Simulation summary

Ag-Ga-Sn compound Ag₈Ga₂Sn (#44) | DFT-r2SCAN | unscreened Drude plasma energy: 5.88 eV | lowest bare plasma energy over all polarisations: 5.01 eV | first (lowest) plasmon energy: 10.42 eV | −Re(ε)/Im(ε) at a wavelength of 633 nm: 0.97 | total solar absorptance of an opaque surface: 25 % | visible transmittance T_vis at a film thickness of 10 nm: 30 %
Mg-Ga compound Mg₃Ga₂ (#71) | DFT-r2SCAN | unscreened Drude plasma energy: 7.33 eV | lowest bare plasma energy over all polarisations: 5.86 eV | first (lowest) plasmon energy: 12.71 eV | −Re(ε)/Im(ε) at a wavelength of 633 nm: 0.05 | total solar absorptance of an opaque surface: 26 % | visible transmittance T_vis at a film thickness of 10 nm: 9 %
Mg-Zr-Zn compound MgZrZn₁₁ (#12) | DFT-r2SCAN | unscreened Drude plasma energy: 4.87 eV | lowest bare plasma energy over all polarisations: 4.43 eV | first (lowest) plasmon energy: 12.92 eV | total solar absorptance of an opaque surface: 37 % | visible transmittance T_vis at a film thickness of 10 nm: 11 % | spectral width of the indefinite-permittivity range: 0.00 eV
Nb-Fe-Co-In compound NbFeCoIn (#216) | DFT-r2SCAN | unscreened Drude plasma energy: 3.38 eV | first (lowest) plasmon energy: 14.71 eV | total solar absorptance of an opaque surface: 45 % | visible transmittance T_vis at a film thickness of 10 nm: 20 % | ⟨ε2^inter⟩ (800–2500 nm): 25
Y3RhIn3Sn2 (P-62m) | DFT-r2SCAN | unscreened Drude plasma energy: 2.87 eV | first (lowest) plasmon energy: 13.31 eV | total solar absorptance of an opaque surface: 49 % | visible transmittance T_vis at a film thickness of 10 nm: 19 % | spectral width of the indefinite-permittivity range: 0.00 eV | ⟨ε2^inter⟩ (800–2500 nm): 16
La3Ni7Cu2 (R-3m) | DFT-r2SCAN | unscreened Drude plasma energy: 2.90 eV | lowest bare plasma energy over all polarisations: 2.50 eV | first (lowest) plasmon energy: 10.05 eV | −Re(ε)/Im(ε) at a wavelength of 633 nm: 0.11 | total solar absorptance of an opaque surface: 40 % | visible transmittance T_vis at a film thickness of 10 nm: 21 %
Ba-Mg-Zn-Ga compound Ba₂Mg₄ZnGa₃ (#115) | DFT-r2SCAN | unscreened Drude plasma energy: 4.02 eV | lowest bare plasma energy over all polarisations: 3.48 eV | first (lowest) plasmon energy: 10.67 eV | −Re(ε)/Im(ε) at a wavelength of 633 nm: 0.24 | total solar absorptance of an opaque surface: 38 % | visible transmittance T_vis at a film thickness of 10 nm: 37 %
trinickel boride (#62) | DFT-r2SCAN | unscreened Drude plasma energy: 3.57 eV | lowest bare plasma energy over all polarisations: 2.82 eV | first (lowest) plasmon energy: 18.19 eV | −Re(ε)/Im(ε) at a wavelength of 633 nm: 0.43 | total solar absorptance of an opaque surface: 36 % | visible transmittance T_vis at a film thickness of 10 nm: 26 %
Zr-Ir compound Zr₃Ir₅ (#65) | DFT-r2SCAN | unscreened Drude plasma energy: 3.99 eV | lowest bare plasma energy over all polarisations: 3.80 eV | first (lowest) plasmon energy: 13.29 eV | total solar absorptance of an opaque surface: 43 % | visible transmittance T_vis at a film thickness of 10 nm: 17 % | spectral width of the indefinite-permittivity range: 0.00 eV
Mg-Pd-In compound MgPd₁₅In₄ (#123) | DFT-r2SCAN | unscreened Drude plasma energy: 4.64 eV | lowest bare plasma energy over all polarisations: 4.07 eV | −Re(ε)/Im(ε) at a wavelength of 633 nm: 0.29 | total solar absorptance of an opaque surface: 35 % | visible transmittance T_vis at a film thickness of 10 nm: 20 % | spectral width of the indefinite-permittivity range: 0.00 eV
strontium zinc germanide SrZnGe₃ (#107) | DFT-r2SCAN | unscreened Drude plasma energy: 6.44 eV | lowest bare plasma energy over all polarisations: 2.26 eV | first (lowest) plasmon energy: 13.61 eV | total solar absorptance of an opaque surface: 38 % | visible transmittance T_vis at a film thickness of 10 nm: 25 % | spectral width of the indefinite-permittivity range: 0.86 eV
CaLaB12 (P4/mmm) | DFT-r2SCAN | unscreened Drude plasma energy: 4.07 eV | lowest bare plasma energy over all polarisations: 3.62 eV | first (lowest) plasmon energy: 1.43 eV | spectral width of the transmission window above the plasmon: 0.68 eV | total solar absorptance of an opaque surface: 60 % | visible transmittance T_vis at a film thickness of 10 nm: 69 %
Ca-Mg-Ag compound Ca₄MgAg (#123) | DFT-r2SCAN | unscreened Drude plasma energy: 4.53 eV | lowest bare plasma energy over all polarisations: 4.30 eV | first (lowest) plasmon energy: 9.64 eV | −Re(ε)/Im(ε) at a wavelength of 633 nm: 2.3 | total solar absorptance of an opaque surface: 26 % | visible transmittance T_vis at a film thickness of 10 nm: 62 %
calcium ruthenium silicide CaRu₄Si₂ (#65) | DFT-r2SCAN | unscreened Drude plasma energy: 2.53 eV | lowest bare plasma energy over all polarisations: 1.21 eV | first (lowest) plasmon energy: 16.19 eV | total solar absorptance of an opaque surface: 40 % | visible transmittance T_vis at a film thickness of 10 nm: 11 % | spectral width of the indefinite-permittivity range: 0.03 eV
Cu-Au-Zn compound Cu₄AuZn (#191) | DFT-r2SCAN | unscreened Drude plasma energy: 8.09 eV | first (lowest) plasmon energy: 12.71 eV | −Re(ε)/Im(ε) at a wavelength of 633 nm: 1.8 | total solar absorptance of an opaque surface: 21 % | visible transmittance T_vis at a film thickness of 10 nm: 43 % | spectral width of the indefinite-permittivity range: 0.00 eV
lanthanum zinc aluminum germanide La₂Zn₄Al₃Ge (#115) | DFT-r2SCAN | unscreened Drude plasma energy: 3.69 eV | lowest bare plasma energy over all polarisations: 2.71 eV | first (lowest) plasmon energy: 13.32 eV | −Re(ε)/Im(ε) at a wavelength of 633 nm: 0.10 | total solar absorptance of an opaque surface: 38 % | visible transmittance T_vis at a film thickness of 10 nm: 18 %
La-Pt-In-Sn compound La₂Pt₃InSn₄ (#115) | DFT-r2SCAN | unscreened Drude plasma energy: 4.27 eV | lowest bare plasma energy over all polarisations: 2.84 eV | first (lowest) plasmon energy: 13.03 eV | total solar absorptance of an opaque surface: 45 % | visible transmittance T_vis at a film thickness of 10 nm: 24 % | spectral width of the indefinite-permittivity range: 0.00 eV
Y-Ga-Sn compound YGa₂Sn₂ (#63) | DFT-r2SCAN | unscreened Drude plasma energy: 5.44 eV | lowest bare plasma energy over all polarisations: 4.17 eV | first (lowest) plasmon energy: 13.83 eV | −Re(ε)/Im(ε) at a wavelength of 633 nm: 0.64 | total solar absorptance of an opaque surface: 24 % | visible transmittance T_vis at a film thickness of 10 nm: 13 %
Pd₃Sc₃Ge₂Si (#189) | DFT-r2SCAN | unscreened Drude plasma energy: 3.76 eV | lowest bare plasma energy over all polarisations: 3.05 eV | first (lowest) plasmon energy: 16.19 eV | total solar absorptance of an opaque surface: 50 % | visible transmittance T_vis at a film thickness of 10 nm: 32 % | spectral width of the indefinite-permittivity range: 0.00 eV
zirconium gallium carbide Zr₄GaC₃ (#194) | DFT-r2SCAN | unscreened Drude plasma energy: 3.24 eV | lowest bare plasma energy over all polarisations: 1.63 eV | total solar absorptance of an opaque surface: 49 % | visible transmittance T_vis at a film thickness of 10 nm: 27 % | ⟨ε2^inter⟩ (800–2500 nm): 24
Sr-Rh-Bi compound Sr₃Rh₂Bi₄ (#12) | r2SCAN+rVV10 | unscreened Drude plasma energy: 2.35 eV | lowest bare plasma energy over all polarisations: 1.21 eV | first (lowest) plasmon energy: 11.16 eV | total solar absorptance of an opaque surface: 50 % | visible transmittance T_vis at a film thickness of 10 nm: 37 % | spectral width of the indefinite-permittivity range: 0.00 eV
Sc2TiRu2 (Cmmm) | DFT-r2SCAN | unscreened Drude plasma energy: 3.93 eV | lowest bare plasma energy over all polarisations: 3.46 eV | first (lowest) plasmon energy: 11.04 eV | total solar absorptance of an opaque surface: 47 % | visible transmittance T_vis at a film thickness of 10 nm: 18 % | spectral width of the indefinite-permittivity range: 0.00 eV
Mg-Ir-Sn compound Mg₂Ir₃Sn₂ (#166) | DFT-r2SCAN | unscreened Drude plasma energy: 4.77 eV | lowest bare plasma energy over all polarisations: 2.69 eV | first (lowest) plasmon energy: 18.72 eV | total solar absorptance of an opaque surface: 44 % | visible transmittance T_vis at a film thickness of 10 nm: 27 % | spectral width of the indefinite-permittivity range: 0.00 eV
La-Pt-Au compound La₂PtAu₃ (#25) | DFT-r2SCAN | unscreened Drude plasma energy: 4.52 eV | lowest bare plasma energy over all polarisations: 3.93 eV | first (lowest) plasmon energy: 10.77 eV | −Re(ε)/Im(ε) at a wavelength of 633 nm: 0.17 | total solar absorptance of an opaque surface: 46 % | visible transmittance T_vis at a film thickness of 10 nm: 43 %
magnesium tantalum carbide MgTa₅C₆ (#12) | DFT-r2SCAN | unscreened Drude plasma energy: 5.25 eV | lowest bare plasma energy over all polarisations: 4.81 eV | first (lowest) plasmon energy: 22.91 eV | total solar absorptance of an opaque surface: 45 % | visible transmittance T_vis at a film thickness of 10 nm: 41 % | spectral width of the indefinite-permittivity range: 0.00 eV
vanadium silver gallium carbide V₄AgGaC₂ (#187) | DFT-r2SCAN | unscreened Drude plasma energy: 3.24 eV | lowest bare plasma energy over all polarisations: 2.21 eV | first (lowest) plasmon energy: 13.23 eV | total solar absorptance of an opaque surface: 43 % | visible transmittance T_vis at a film thickness of 10 nm: 22 % | spectral width of the indefinite-permittivity range: 0.00 eV
Ca-Cu-Zn compound Ca₃CuZn (#12) | DFT-r2SCAN | unscreened Drude plasma energy: 3.78 eV | lowest bare plasma energy over all polarisations: 2.82 eV | first (lowest) plasmon energy: 10.17 eV | −Re(ε)/Im(ε) at a wavelength of 633 nm: 1.9 | total solar absorptance of an opaque surface: 26 % | visible transmittance T_vis at a film thickness of 10 nm: 55 %
iron gold nitride Fe₃AuN (#221) | DFT-r2SCAN | unscreened Drude plasma energy: 3.36 eV | first (lowest) plasmon energy: 10.75 eV | total solar absorptance of an opaque surface: 47 % | visible transmittance T_vis at a film thickness of 10 nm: 27 % | ⟨ε2^inter⟩ (800–2500 nm): 29
ytterbium oxide selenide (#164) | DFT-r2SCAN | unscreened Drude plasma energy: 1.70 eV | lowest bare plasma energy over all polarisations: 0.87 eV | first (lowest) plasmon energy: 1.34 eV | spectral width of the transmission window above the plasmon: 0.00 eV | total solar absorptance of an opaque surface: 81 % | visible transmittance T_vis at a film thickness of 10 nm: 87 %
hexagonal NiCoP (#189) | DFT-r2SCAN | unscreened Drude plasma energy: 2.06 eV | first (lowest) plasmon energy: 22.85 eV | total solar absorptance of an opaque surface: 46 % | visible transmittance T_vis at a film thickness of 10 nm: 20 % | spectral width of the indefinite-permittivity range: 0.00 eV | ⟨ε2^inter⟩ (800–2500 nm): 33
Ba2RhPd3Ge4 (P-4m2) | DFT-r2SCAN | unscreened Drude plasma energy: 4.37 eV | lowest bare plasma energy over all polarisations: 2.57 eV | first (lowest) plasmon energy: 12.27 eV | −Re(ε)/Im(ε) at a wavelength of 633 nm: 0.63 | total solar absorptance of an opaque surface: 39 % | visible transmittance T_vis at a film thickness of 10 nm: 39 %
lanthanum iridium palladium germanide LaIrPdGe₂ (#129) | DFT-r2SCAN | unscreened Drude plasma energy: 4.33 eV | lowest bare plasma energy over all polarisations: 2.65 eV | first (lowest) plasmon energy: 15.38 eV | −Re(ε)/Im(ε) at a wavelength of 633 nm: 0.50 | total solar absorptance of an opaque surface: 41 % | visible transmittance T_vis at a film thickness of 10 nm: 45 %